- Zr$_2$PdCu in P4/mmm, tetragonal: DFT-r2SCAN Zr 4d contribution to N(E$_F$) in states per eV per Zr atom 1.35, Pd 4d contribution to N(E$_F$) in states per eV per Pd atom 0.29, Cu 3d contribution to N(E$_F$) in states per eV per Cu atom 0.19
- I41/amd HfSiO4(110) on Fm-3m TaN(100): r2SCAN+rVV10 (remark: an idealized interface; this method failed its lab check) clamped-ion interfacial 1/C -1.6 m²/F, added EOT (electronic response only) -0.6 Å
- Cs$_2$KPa$_2$O$_7$ in I4/mmm, tetragonal: DFT-r2SCAN bare intraband plasma frequency ħω_p 1.45 eV, smallest principal value of unscreened ħω_p 0.62 eV, first (lowest) plasmon energy 0.98 eV, transparency window width above the plasmon energy 3.36 eV, solar absorptance of an opaque sample 85 %, T$_{vis}$ of a 10 nm film 92 %
- Nd3Os4Ge13 in Pm-3n: DFT-r2SCAN (remark: metallic, and in good metals electrons carry most of the heat) bulk/shear modulus ratio 1.82, v$_l$ 4.80 km s⁻¹, transverse wave speed c$_T$ 2.71 km s⁻¹, average sound speed v$_{avg}$ 3.01 km s⁻¹, Debye temperature (Θ$_D$) 336 K, minimal lattice thermal conductivity (k$_{min}$) 0.80 W/mK
- Cs$_3$Li$_2$Al$_3$TiF$_{18}$ in R3m, rhombohedral: DFT-HSE06 theoretical energy gap 7.1 eV
- SrCuO$_2$(O$_2$) in P$\bar{1}$, triclinic: DFT-r2SCAN bulk modulus B 61 GPa
- Cs$_2$N$_3$Br in P4/mbm, tetragonal: DFT (LDA) (remark: doubtful: it includes the strain energy of another functional's geometry) ΔE$_f$ -0.9 eV per atom
- Mn$_2$Ni$_4$PtPd in Pmmm, orthorhombic, +1.5% biaxial strain in the (001) plane: HISS volume 14 Å^3/atom
- KGdS$_2$ in R$\bar{3}$m, rhombohedral: r2SCAN+rVV10 effective mass of holes in the a–b plane 0.70 m_0, effective mass of holes in the c direction 3.8 m_0
- PtNi$_2$Ge$_4$ in R$\bar{3}$m, rhombohedral, +1.2% biaxial strain in the (0001) plane: DFT (LDA) electronic DOS in a window of about ±0.2 eV centered on the Fermi energy 0.332 states/eV per atom, E$_{strain}$ 3.765 meV per atom, avg. in-plane stress (+ = tension) 3.339 GPa
- HfNiCuZn in F$\bar{4}$3m, cubic: DFT-r2SCAN ΔE$_f$ -0.3 eV per atom
- SnTeO$_4$ in C2/c, monoclinic: r2SCAN+rVV10 volume 12 Å^3/atom
- LiMgBrCl$_2$ in P2$_1$/m, monoclinic: DFT-HSE06 theoretical energy gap 6.3 eV
- Bi$_2$(SeO$_3$)$_3$ in P2$_1$/c, monoclinic, H interstitial defect, in the growth that favours it most: r2SCAN with HSE06 band edges defect formation energy E^f for a mid-gap Fermi level 0.77 eV
- BiAlSCl$_4$ in I$\bar{4}$, tetragonal: r2SCAN+rVV10 shifted to the HSE06 gap refractive index in the long-wavelength limit 2.05, electronic dielectric constant 4.19, real part of the complex refractive index at 589 nm 2.13, optical birefringence (λ → ∞) 0.014, Δn(589 nm) 0.016, Abbe value 17
- ordered Ga$_{0.4}$Al$_{0.6}$As in Cm, monoclinic, -0.8% uniaxial strain along [100]: DFT-r2SCAN E$_{strain}$ 0.620 meV per atom, applied uniaxial stress (σ > 0 for tension) -1.089 GPa
- MgZr$_3$ in P4/mmm, tetragonal: DFT-r2SCAN imaginary part of the interband dielectric function at 3 eV 14, imaginary part of the interband dielectric function at 5 eV 6.3
- Cd2ZnO3 in Imm2, Zn vacancy, in the growth that favours it most: r2SCAN with HSE06 band edges (remark: further charges may be stable) defect formation energy E^f for a mid-gap Fermi level 4.27 eV
- CoRhGe2 in Pmc21: DFT-r2SCAN Co 3d contribution to N(E$_F$) in states per eV per Co atom 0.29, Rh 4d contribution to N(E$_F$) in states per eV per Rh atom 0.42, Ge 4s contribution to N(E$_F$) in states per eV per Ge atom 0.016, Ge 4p contribution to N(E$_F$) in states per eV per Ge atom 0.094
- La$_2$Ag$_2$Sn in Immm, orthorhombic: DFT-r2SCAN Drude plasma energy ħΩ_p 3.13 eV, Fermi-surface rms average of v$_F$ 3.61 ×10⁵ m/s, ρ·λ 19.5 ×10⁻¹⁶ Ω m², ħω_p,min 2.70 eV, max. plasma freq. 3.34 eV, electrical resistivity times electron mean free path (ρ·λ) for transport along the best axis 16.6 ×10⁻¹⁶ Ω m²
- Y$_5$Rh$_3$ in P4/ncc, tetragonal: DFT-r2SCAN ⟨q$_{Bader}$⟩(Y) 1.46 e, ⟨q$_{Bader}$⟩(Rh) -2.43 e
- La$_4$Co$_2$Rh in I$\bar{4}$2d, tetragonal: DFT-r2SCAN imaginary part of the interband dielectric function at 3 eV 16, imaginary part of the interband dielectric function at 5 eV 5.6
- Au2PdSn in P4/mmm: DFT-HSE06 theoretical energy gap 0.0 eV
- MgLuNO in Pmc2$_1$, orthorhombic, on the lattice of MgLaNO: DFT-HSE06 lowest Γ-point phonon frequency excluding acoustic modes (imaginary reported as negative) 92.11 cm⁻¹
- Sr$_{21}$In$_8$Pb$_7$ in Fm$\bar{3}$m, cubic: DFT-r2SCAN In–In nearest-neighbor distance 3.01 Å, Sr–In nearest-neighbor distance 3.42 Å, Sr–Pb nearest-neighbor distance 3.51 Å
- LaScNi$_2$Sn$_2$(10$\bar{1}$0) in P$\bar{3}$m1, trigonal, 11.5 Å film: DFT-r2SCAN electronic DOS in a window of about ±0.2 eV centered on the Fermi energy 0.755 states/eV per atom
- ZnS in P3m1, trigonal: DFT-HSE06 theoretical energy gap 3.4 eV [expt.: ZnS (cubic, F-43m): band gap 3.68 eV (298 K)]
- CoPtO$_4$ in I4$_1$md, tetragonal, no spin: rMS-RPBEl (remark: doubtful: it includes the strain energy of another functional's geometry) relative energy (reference: run with ferromagnetic initial moments) 23.50 meV per Co atom
- Fe$_4$ZnN in C2/c, monoclinic: DFT-r2SCAN Fe 3d contribution to N(E$_F$) in states per eV per Fe atom 0.66, Zn 3d contribution to N(E$_F$) in states per eV per Zn atom 0.013, N 2p contribution to N(E$_F$) in states per eV per N atom 0.29
- Ba2SnBiSb in Pmmn: r2SCAN+rVV10 DOS(E$_F$) (with SOC) 0.41 per eV per atom
- Ru2MnGe in Fm-3m: RPBE ΔE$_f$ -0.3 eV per atom
- CmPt2 in Fd-3m: DFT-r2SCAN theoretical energy gap 0.0 eV